DFT results

## CoTaO4 (Cmm2)
r2SCAN+U results
cell volume V: 369.4 Å³
number of formula units Z: 6
volume per atom: 10.26 Å³

## CuBiSCl2 (Cmcm)
PET-OMat-S+D3(BJ) (machine-learned potential) results
cell volume V: 423.1 Å³
number of atoms in the cell: 20